{"formula": "MgRhCu2", "sg": "No. 119", "xc": "PET-OMAD-S (machine-learned potential)", "remark": "without LO-TO splitting", "highest-frequency Γ mode without LO–TO splitting [1/cm]": 321}
{"formula": "Pb2As2Po5", "sg": "No. 164", "xc": "r2SCAN+rVV10", "ε_2 at 0.5 eV excluding the intraband (Drude) term": 24, "ε_2 at 0.75 eV excluding the intraband (Drude) term": 62, "ε_2 at 1 eV excluding the intraband (Drude) term": 130, "ε_2 at 1.25 eV excluding the intraband (Drude) term": 164, "ε_2 at 1.5 eV excluding the intraband (Drude) term": 92, "ε_2 at 2 eV excluding the intraband (Drude) term": 25}
{"formula": "Ba2InSn6", "sg": "No. 164", "xc": "DFT (r2SCAN)", "G [GPa]": 17.0, "modulus of elasticity in tension [GPa]": 44.6, "Poisson's ratio": 0.31, "mass per unit volume [g/cc]": 6.53, "bulk modulus B [GPa]": 39.3, "universal anisotropic index": 0.16}
{"formula": "LaAg2O4", "sg": "C2/c", "xc": "DFT (r2SCAN)", "valence-band hole effective mass at an angle of 22° to the reciprocal axis c* [mₑ]": 9.4, "m_h* (∥ b) [mₑ]": 11, "hole eff. mass (3° from [10−1]) [mₑ]": 24}
{"formula": "Na3Mg2SbSe6", "sg": "No. 12", "xc": "DFT (r2SCAN)", "E_above_hull [meV/atom]": 7, "atomization energy per atom [eV/atom]": 3.10, "mass per unit volume [g/cc]": 4.23, "ΔE_f with SOC [eV/atom]": -1.072}
{"formula": "MnNi5", "sg": "No. 65", "xc": "DFT (r2SCAN)", "unscreened Drude ħω_p [eV]": 5.52, "unscreened plasma energy (minimum over polarisation directions) [eV]": 5.32, "lowest bulk plasmon energy [eV]": 11.58, "−ε_1/ε_2 at 633 nm": 0.31, "total solar absorptance of an opaque surface [%]": 34, "T_vis of a 10 nm film [%]": 19}
{"formula": "Sr2PtScO6", "sg": "No. 225", "xc": "DFT (r2SCAN)", "electric field gradient (EFG) V_zz at strontium nuclei [×10²¹ V/m²]": 0.00, "electric field gradient (EFG) V_zz at platinum nuclei [×10²¹ V/m²]": 0.00, "electric field gradient (EFG) V_zz at scandium nuclei [×10²¹ V/m²]": 0.00, "electric field gradient (EFG) V_zz at oxygen nuclei [×10²¹ V/m²]": 9.86, "(V_xx − V_yy)/V_zz at the O site": 0.00, "O quadrupolar coupling magnitude [MHz]": 6.11}
{"formula": "TiPd5Sn", "sg": "No. 123", "xc": "DFT (r2SCAN)", "V/N [Å3/atom]": 16.6}
{"formula": "YFe(AsO4)2", "sg": "I-4m2", "xc": "r2SCAN+U shifted to the HSE06 gap", "direct absorption onset at α = 1 μm⁻¹ [eV]": 3.63, "calculated onset energy in excess of the band gap E_g [eV]": 0.11, "direct absorption onset at α = 10 μm⁻¹ [eV]": 3.80, "α_direct at λ = 589 nm [per μm]": 0.00, "photovoltaic efficiency limit of a 0.5 μm film from direct optical transitions [%]": 0.8}
{"formula": "MnN", "sg": "No. 139", "case": "S-for-N substitution (SN), 1 in every 16 substituted", "xc": "sX-LDA", "maximum atom-resolved spin moment [μ_B]": 4.232}
{"formula": "Sn2Ge3C", "sg": "Cm", "xc": "DFT (PBEsol)", "electronic DOS in a window of about ±0.2 eV centered on the Fermi energy [states/eV per atom]": 0.076}
{"formula": "SrLa2In3", "sg": "No. 123", "xc": "DFT (r2SCAN)", "density of states at the Fermi level [per eV per atom]": 0.55}
{"formula": "Zr2GeTe", "sg": "No. 194", "case": "(10-10) facet", "xc": "RPBE", "RPBE adsorption energy of N [eV]": -0.54}
{"formula": "Cd5MnCl12", "sg": "No. 12", "xc": "r2SCAN+U+rVV10", "minimum manganese–chlorine bond distance d_min [Å]": 2.56, "minimum cadmium–chlorine bond distance d_min [Å]": 2.63}
{"formula": "HfO2(001) (tetragonal zirconia type) covered by Pd(001)", "xc": "r2SCAN+rVV10 with HSE06 band edges", "φ_Bn [eV]": 2.32}
{"formula": "chalcopyrite Ga2AsP", "sg": "No. 122", "case": "As 3d5/2 photoelectron line", "xc": "hybrid DFT (HSE06)", "BE relative to the VBM [eV]": 39.93}